First-principles data

## Pb2CdSeTe2 (space group Imm2), (010) surface, 12.4 Å film
LDA results
surface ionisation energy: 4.66 eV

## TiHg (space group P4/mmm)
r²SCAN results
Im ε_inter at ħω = 0.5 eV: 31
Im ε_inter at ħω = 0.75 eV: 17
Im ε_inter at ħω = 1 eV: 20
Im ε_inter at ħω = 1.25 eV: 20
Im ε_inter at ħω = 1.5 eV: 19
Im ε_inter at ħω = 2 eV: 18

## Ni2Si (space group Pmmn)
AM05 results
electronic DOS in a window of about ±0.2 eV centered on the Fermi energy: 0.428 states/eV per atom

## Y3GaS6 (space group No. 36), S-on-Ga antisite
r2SCAN with HSE06 band edges results
(-1/-3) defect level above the top of the valence band: 1.98 eV
(-1/-3) defect level below the bottom of the conduction band: 1.12 eV